First-principles data

Compound  Space group  System  Functional  Remark  Result
TaMoZn4 intermetallic  F-43m, cubic  -  r2SCAN meta-GGA  -  mean net atomic charge of Ta from Bader analysis 0.88 e; mean net atomic charge of Mo from Bader analysis 0.06 e; mean net atomic charge of Zn from Bader analysis -0.23 e
K2P2S6  Immm, orthorhombic  n-type conduction  HSE06 + SOC  -  thermoelectric power at 600 K and a carrier density of 1e+18 cm⁻³ -642 μV K⁻¹; thermoelectric power at 600 K and a carrier density of 1e+19 cm⁻³ -444 μV K⁻¹; thermoelectric power at 600 K and a carrier density of 1e+20 cm⁻³ -250 μV K⁻¹; thermoelectric power at 600 K and a carrier density of 1e+21 cm⁻³ -79 μV K⁻¹
chromium boride (Cr5B3)  I4/mcm, tetragonal  -  RPBE  -  spin moment per Cr atom 0.00 μB
gadolinium cobalt carbide (GdCoC)  P4_2/mmc, tetragonal  -  r2SCAN meta-GGA  -  mean imaginary dielectric constant ε₂ due to interband transitions at wavelengths of 800 to 2500 nm 19
BaZn2Al  Cmcm  -  r2SCAN meta-GGA  elastically unstable  stiffness coefficient c44 -2.7 GPa; stiffness coefficient c55 31.2 GPa; stiffness coefficient c66 7.7 GPa
yttrium silver telluride (YAg5Te4)  Immm, orthorhombic  -  r2SCAN+rVV10  -  CBM effective mass 0.09 m_0
quartz (silicon dioxide)  P3_221, trigonal  aluminum on the silicon site (AlSi)  DD-RSH-CAM  further charges may be stable  transition level ε(2+/0) measured from the VBM 1.61 eV; transition level ε(2+/0) measured down from the CBM 9.33 eV; transition level ε(0/−) measured from the VBM 3.59 eV; transition level ε(0/−) measured down from the CBM 7.36 eV
cesium magnesium zinc telluride (Cs4MgZn5Te8)  I222, orthorhombic  -  r2SCAN with the gap of HSE06, with independent particles  -  k_film(248 nm) 1.59; index of refraction of the film at 248 nm 2.79
WRh6Pt intermetallic  C2/m, monoclinic  -  r2SCAN meta-GGA  -  E_form -0.15 eV atom⁻¹
strontium gallium nitride (Sr8Ga3N8)  C2/m, monoclinic  -  r2SCAN meta-GGA  -  stiffness coefficient c46 0.4 GPa
indium zirconium sulfide (InZr5S8)  C2/m, monoclinic  -  r2SCAN meta-GGA  metallic, and in good metals electrons carry most of the heat  ratio of bulk modulus to shear modulus 1.89; compressional wave velocity 4.65 km/s; speed of sound (transverse waves) 2.59 km/s; mean acoustic wave velocity 2.89 km/s; θD 306 K; κ_min 0.70 W/(m·K)
amorphous Sc0.8Hf0.2O1.6 on 4H-SiC  -  -  r2SCAN with hybrid band edges  a learned potential made the glass  hole injection barrier 2.29 eV